Calculated properties

- MgIrZn2 (I-4m2): GGA-PBEsol unit-cell volume (8 atoms) 114.4 Å³
- Ni2Ti (Fd-3m, #227): HSE unit cell volume (Z = 8) 292.5 Å³, volume per atom 12.19 Å³
- YSc (P-6m2): GGA-PBEsol cell volume V 54.69 Å³, number of atoms in the cell 2
- AlLuF6 (R-3, #148): r²SCAN cell volume V (hexagonal axes) 339.8 Å³, number of atoms in the cell 24
- TaBa2O4 (P4/mmm, #123): r²SCAN unit cell volume (Z = 2) 224.1 Å³
- In8CdAu (C222, #21): GGA-PBEsol unit-cell volume (Z = 2) 501.4 Å³
- CoCuNa2F6 (P1, #1): r²SCAN cell volume V 119.8 Å³, number of formula units Z 1
- K2HfH2F4 (Amm2): optB86b-vdW unit cell volume (Z = 2) 233.1 Å³
- WVO4 (I4_1md, #109): r²SCAN+U unit cell volume 262.3 Å³, number of atoms in the cell 24, volume per atom 10.93 Å³
- HfAg3LiSe4 (P-43m, #215): GGA-PBEsol volume of the conventional unit cell (9 atoms) 226.5 Å³
- LiNaP2F12 (R-3m, #166): PET-MAD-S 1.6 (machine-learned potential) volume of the conventional unit cell (hexagonal axes) 635.5 Å³, number of formula units Z 3
- Ni3Mo (P6_3/mmc, #194): GGA-PBEsol unit-cell volume 91.71 Å³, number of formula units Z 2
- TiBaH4 (R-3m, #166): HSE cell volume V (hexagonal axes, Z = 3) 209.3 Å³
- HfTiPtS6 (P3m1): rVV10 volume of the unit cell 186.1 Å³, number of formula units Z 1
- NiAl2 (P-3m1): SG4 cell volume V 40.54 Å³, number of atoms in the cell 3
- Ta3Te4 (C2/m, #12): GGA-PBE volume of the conventional unit cell 336.8 Å³, number of atoms in the cell 14, volume per atom 24.05 Å³
- Pd3NbMg2 (P4/mmm, #123): r²SCAN+SOC cell volume 94.40 Å³, number of atoms in the cell 6
- GeSi3 (P-3m1, #164): GGA-PBE unit cell volume 169.0 Å³, number of atoms in the cell 8, volume per atom 21.13 Å³
- Sc29S35 (R-3, #148): r²SCAN+rVV10 unit-cell volume (hexagonal axes) 3690 Å³, number of formula units Z 3
- Ga8C (P63/mmc): r²SCAN unit-cell volume (Z = 2) 313.4 Å³, volume per atom 17.41 Å³
- cubic niobium nitride: r²SCAN cell volume V 85.76 Å³, number of atoms in the cell 8
- PtCuAl2 (Cmme): GGA-PBEsol volume of the conventional unit cell 218.7 Å³, number of atoms in the cell 16
- VNiO4 (C2/c, #15): r²SCAN+U conventional cell volume (24 atoms) 268.1 Å³
- Ga2NP (P-6m2): PET-OMAD-S+D3(BJ) (machine-learned potential) (remark: doubtful: it relaxed to a cell whose proportions differ from the given one's by over 8%) cell volume V (Z = 1) 64.15 Å³